{"compound": "rhombohedral Mg2BrCl3", "space_group": "R-3m, #166", "system": "Cl(Br) defect, in the growth that favours it most", "method": "r2SCAN+rVV10 with HSE06 band edges", "formation energy with Fermi level at valence band top (charge 0) [eV]": 0.01, "formation energy with Fermi level at valence band top (charge -1) [eV]": 7.31, "formation energy with Fermi level at valence band top (charge -2) [eV]": 13.96}
{"compound": "tetragonal RbAmS4", "space_group": "P4/nbm, #125", "method": "r2SCAN+rVV10", "site moments (Am) [μB]": 5.97, "site moments (S) [μB]": -0.06}
{"compound": "orthorhombic Cd2BeO3", "space_group": "Cmc2_1, #36", "method": "r2SCAN", "volume [Å³ per atom]": 12.1}
{"compound": "amorphous Te0.51Ge0.26Si0.23", "method": "r2SCAN+rVV10", "remark": "a learned potential made the glass; this method failed its lab check; its conductivities tend to be low", "Allen-Feldman thermal conductivity (100 K) [W/(m K)]": 0.127, "Allen-Feldman thermal conductivity (150 K) [W/(m K)]": 0.133, "Allen-Feldman thermal conductivity (200 K) [W/(m K)]": 0.136, "Allen-Feldman thermal conductivity (250 K) [W/(m K)]": 0.138, "Allen-Feldman thermal conductivity (400 K) [W/(m K)]": 0.139, "Allen-Feldman thermal conductivity (500 K) [W/(m K)]": 0.140}
{"compound": "monoclinic Ba2NbN3", "space_group": "C2/c, #15", "system": "electron carriers", "method": "HSE06 + SOC", "Seebeck coefficient at 900 K (doping 1e+18 per cm³) [μV/K]": -664, "Seebeck coefficient at 900 K (doping 1e+19 per cm³) [μV/K]": -466, "Seebeck coefficient at 900 K (doping 1e+20 per cm³) [μV/K]": -273, "Seebeck coefficient at 900 K (doping 1e+21 per cm³) [μV/K]": -121}
{"compound": "double perovskite barium magnesium tungstate", "system": "at 300 K", "method": "r2SCAN", "lattice thermal conductivity [W/(m K)]": 7.6, "isotopically pure lattice thermal conductivity [W/(m K)]": 7.6, "lattice thermal conductivity in 100 nm grains [W/(m K)]": 5.1, "lattice thermal diffusivity [mm²/s]": 3.1, "isochoric heat capacity [MJ/(m³ K)]": 2.48, "heat capacity weighted anharmonic linewidth percent of frequency": 1.6}
{"compound": "tetragonal TaAgAl2", "space_group": "P4/mmm, #123", "method": "r2SCAN", "field gradient Vzz (Ta) [×10²¹ V/m²]": 18.8, "field gradient's asymmetry (Ta)": 0.00, "quadrupole coupling size (Ta) [MHz]": 1444, "highest NQR line (Ta) [MHz]": 309, "field gradient Vzz (Ag) [×10²¹ V/m²]": 2.13, "field gradient's asymmetry (Ag)": 0.00}
{"compound": "CsLiHfSe3", "space_group": "P21/m", "method": "HSE06", "calculated band gap [eV]": 1.92}
{"compound": "orthorhombic La4GeSi3", "space_group": "Pmm2, #25", "system": "+1.5% biaxial strain in the (001) plane", "method": "PET-MAD-S 1.6 (machine-learned potential)", "volume [Å³ per atom]": 26.3}
{"compound": "rhombohedral Fe2AlGa3O8", "space_group": "R-3m, #166", "method": "MACE-MPA-0 (machine-learned potential)", "remark": "not the ground state", "lowest optical phonon at the zone centre (negative if imaginary) [cm⁻¹]": 123.4}
{"compound": "orthorhombic Rb2Ni3NpS6", "space_group": "Fmmm, #69", "method": "r2SCAN", "electrons per atom (filled shells, Rb 4p)": 6.0, "band centre from the valence band top (filled shells, Rb 4p) [eV]": -11.10, "electrons per atom (filled shells, Ni 3d)": 8.7, "band centre from the valence band top (filled shells, Ni 3d) [eV]": -1.67, "electrons per atom (filled shells, Np 6d)": 2.4, "electrons per atom (filled shells, Np 5f)": 3.9}
{"compound": "triclinic SmHgW2O8", "space_group": "P-1, #2", "method": "r2SCAN+rVV10", "remark": "4f moments left out", "magnetic moment [μB per atom]": 0.00}
{"compound": "monoclinic CaAtCl", "space_group": "C2/m, #12", "method": "r2SCAN+rVV10", "formation energy [eV per atom]": -2.17}
{"compound": "Cu2O(110)/cubic ZnS(110) stack", "method": "r2SCAN+rVV10 with HSE06 band edges", "valence offset (film less substrate) [eV]": 1.50, "conduction offset (film less substrate) [eV]": 0.05}
{"compound": "trigonal CsRbWF6", "space_group": "P-31c, #163", "method": "r2SCAN+U", "magnetisation [T]": 0.11}
{"compound": "orthorhombic Sr2MgAs2", "space_group": "Cmc2_1, #36", "system": "C(As) defect, site 4a at 0 0.17 0.73", "method": "r2SCAN+rVV10 with HSE06 band edges", "emission width at 300 K (electron capture at charge 0) [eV]": 0.35}